Measurements on unstrained Nb2O5 (B, C2/c) find a refractive index of 2.64 (at 632.8 nm). DFT-r2SCAN predicts that R-Nb₂O₅ (sheared by +1.8% between the [010] and [001] axes) has a wavenumber of the lowest-lying optical phonon at the Brillouin zone centre (negative if imaginary) of 125.2 cm⁻¹, a direction-averaged optical dielectric constant of 4.715 and an isotropically averaged refractive index n(λ → ∞) of 2.171.
DFT-PBEsol predicts that trigonal KRuTeO₆(112̄0) in P312, trigonal (slab thickness = 5.2 Å) (remark: not the ground state) has a specific surface energy of 0.37 J/m2.
DFT-r2SCAN predicts that orthorhombic Sr₂Pd₂Al in Fdd2, orthorhombic has a perceptual lightness L* of 81, a CIE 1976 a* coordinate of -1, a b* (CIELAB color) of 14 and a C* value in CIELAB color space of 14.
DFT-r2SCAN gives tetragonal Sr₂Mg₃ZnGe₄ in P4̄m2, tetragonal an average Bader charge of Sr of 1.37 e, an average Bader charge of Mg of 1.51 e, an average Bader charge of Zn of 0.04 e and an average Bader charge of Ge of -1.83 e.
r2SCAN+rVV10 gives RbBBr3 in Pnnm an electric field gradient Vzz at Rb of 1.16 ×10²¹ V/m², a quadrupole asymmetry parameter for rubidium of 0.63, a magnitude of the Rb quadrupole coupling constant of 3.75 MHz, a frequency of the uppermost Rb NQR line of 2.00 MHz, an electric field gradient Vzz at B of -2.36 ×10²¹ V/m² and a quadrupole asymmetry parameter for boron of 0.01.
DFT-r2SCAN predicts that rhombohedral Tc₄Co₁₁Ge₅(0001) in R3̄m, rhombohedral has a specific surface energy of 2.08 J/m2.
DFT-r2SCAN predicts that trigonal LaGeSbO₆ in P312, trigonal has a low-frequency dielectric constant of 14.4.
rSCAN gives cubic NbRuAs in F4̄3m, cubic a harmonic average of the effective mass of holes over crystal directions of 0.611 m_0.
DFT-r2SCAN gives trigonal CdGaIO₆ in P3̄1c, trigonal an average Bader charge of Cd of 1.46 e, an average Bader charge of Ga of 2.03 e, an average Bader charge of I of 3.64 e and an average Bader charge of O of -1.19 e.
DFT-PBEsol predicts that orthorhombic InGa₆P₇ in Imm2, orthorhombic (+2.4% (001) biaxial strain) has a wavenumber of the lowest-lying optical phonon at the Brillouin zone centre (negative if imaginary) of 59.94 cm⁻¹.
r2SCAN+rVV10 gives trigonal FeC₆Ge₂N₆ in P3̄, trigonal (under 1 GPa) (remark: doubtful: the cells may differ in a second way, such as a distortion that only some of them made, so their differences needn't come from the stated change) a computed VBM–CBM gap of 3.86 eV.
r2SCAN+rVV10 gives monoclinic Na₃NpGe₂Te₆ in C2/m, monoclinic a net magnetization of 0.22 μB per atom.
r2SCAN + spin-orbit coupling predicts that orthorhombic Ba₄AsPO in Cmcm, orthorhombic (remark: The undoped crystal's own electrons and holes change the coefficient by 10 μV/K or more up to 10¹⁸ per cm³ at 900 K, and the second set's often at heavier doping and lower temperature too. Those values hang on the gap, and on giving electrons and holes the same relaxation time. r2SCAN usually makes a gap too narrow. HSE06 gives these bands a gap of 1.19 eV) has an intrinsic σ/τ at 600 K of 0.00055 ×10¹⁸ per Ω m s and an intrinsic σ/τ at 900 K of 0.022 ×10¹⁸ per Ω m s.
r2SCAN+U+rVV10 gives monoclinic NaTiSnCl₆ in C2/c, monoclinic an electric field gradient Vzz at Na of 0.21 ×10²¹ V/m², a quadrupole asymmetry parameter for sodium of 0.04, a magnitude of the Na quadrupole coupling constant of 0.525 MHz, a frequency of the uppermost Na NQR line of 0.263 MHz, an electric field gradient Vzz at Ti of 8.80 ×10²¹ V/m² and a quadrupole asymmetry parameter for titanium of 0.08.
r2SCAN+rVV10 predicts that Fm-3m Cu(100) on Pnma SrHfO3(010) (remark: this method failed a lab check: work of separation) has a work of interfacial separation of 1.35 J/m2.
r2SCAN+rVV10 with HSE06 band edges predicts that Cu in an interstitial position (Cuᵢ) in orthorhombic As₂SO₆ in P2₁2₁2, orthorhombic (growth conditions giving the lowest defect formation energy) has a defect formation enthalpy with the Fermi energy at midgap of 2.06 eV.
DFT-r2SCAN predicts that cubic Sc₆Zn₂CO in Fm3̄m, cubic has an electric field gradient Vzz at O of 0.00 ×10²¹ V/m².
r2SCAN+rVV10 shifted to the HSE06 gap gives Pr2H2Br3Cl in P3m1 a long-wavelength refractive index of 2.05, a high-frequency dielectric constant ε∞ of 4.19, an index of refraction at 589 nm of 2.11, a birefringence Δn at long wavelengths of 0.110, a birefringence Δn at 589 nm of 0.128 and an Abbe coefficient of 25.
the study of adsorption in BEEF-vdW (on RPBE's structures) predicts that cubic Cd₆InO₈(100) in Fm3̄m, cubic (slab: large) has a standard deviation σ_BEEF of the binding energy of adsorbed OH of 0.17 eV, a standard deviation σ_BEEF of the binding energy of adsorbed OOH of 0.24 eV and a BEEF-vdW ensemble standard deviation of E_ads(OH) − E_ads(OOH) of 0.18 eV.
r2SCAN+rVV10 gives monoclinic YAlSe₃ in Pm, monoclinic an rms atomic displacement of yttrium per Cartesian direction at 298 K of 0.112 Å, an rms atomic displacement of aluminum per Cartesian direction at 298 K of 0.113 Å and an rms atomic displacement of selenium per Cartesian direction at 298 K of 0.117 Å.
r2SCAN+rVV10 gives C30H10Eu4O26 in P-1 an E above hull of 142 meV per atom, a cohesive energy of 5.89 eV atom⁻¹ and a mass density of 3.09 g/cm3.
r2SCAN + spin-orbit coupling gives mobile holes (h⁺) in hexagonal SiO₂ in P6₃22, hexagonal a S (600 K, doping 1e+18 cm⁻³) of 798 μV K⁻¹, a S (600 K, doping 1e+19 cm⁻³) of 599 μV K⁻¹, a S (600 K, doping 1e+20 cm⁻³) of 402 μV K⁻¹ and a S (600 K, doping 1e+21 cm⁻³) of 209 μV K⁻¹.
DFT-r2SCAN gives orthorhombic NdOF in Pnma, orthorhombic an effective LO phonon energy ħω_LO of 55 meV.
r2SCAN+rVV10 predicts that tetragonal Ga₂AsP(100) [zincblende (110)] covered by cubic ScAuSn(110) has a work of interfacial separation of 1.49 J/m2, a shortest nearest-neighbour distance across the interface of 2.51 Å and an interface dipole Δ of -0.289 eV.
DFT-r2SCAN gives AcAsO3 in P21/m an electric field gradient Vzz at Ac of -13.7 ×10²¹ V/m², a quadrupole asymmetry parameter for actinium of 0.82, an electric field gradient Vzz at As of -26.6 ×10²¹ V/m², a quadrupole asymmetry parameter for arsenic of 0.10, a magnitude of the As quadrupole coupling constant of 200 MHz and a frequency of the uppermost As NQR line of 100 MHz.
r2SCAN+D3(BJ) predicts that C7H8O2Te in P-1 (remark: doubtful) has a harmonic average of the effective mass of holes over crystal directions of 2.273 m_0.
revPBE+D3 gives orthorhombic perovskite LaGaO₃ a G_iso of 79.6 GPa, an aggregate Young's modulus of 205 GPa, an orientation-averaged Poisson's ratio of 0.287, an elastic stiffness c11 of 241 GPa, an elastic stiffness c12 of 99.8 GPa and an elastic stiffness c13 of 105 GPa.
DFT-r2SCAN gives orthorhombic Ca₃In₃Ga₈ in Immm, orthorhombic a Re(ε) at 633 nm of -7.1 and an imaginary dielectric function ε2(633 nm) of 31.
r2SCAN+rVV10 predicts that trigonal Ta₃SeIBr₆ in P3m1, trigonal has a conduction-band effective mass of 2.90 m_0.
r2SCAN with HSE06 band edges gives a S vacancy (V_S) in monoclinic NdEr₃S₆ in P2₁/m, monoclinic (Wyckoff site 2e at 0.48, 0.25, 0.11, growth conditions giving the lowest defect formation energy) (remark: further charges may be stable) an E_form at the VBM (q = +2) of -1.67 eV, an E_form at the VBM (q = +1) of -0.03 eV and an E_form at the VBM (q = 0) of 1.73 eV.
DFT-r2SCAN gives tetragonal Sr₅Si₂P in I4/mcm, tetragonal a number of interstitial electrons per formula unit of 0.34.
DFT-r2SCAN predicts that FeCuSn in F-43m has a ΔEf of 0.26 eV atom⁻¹.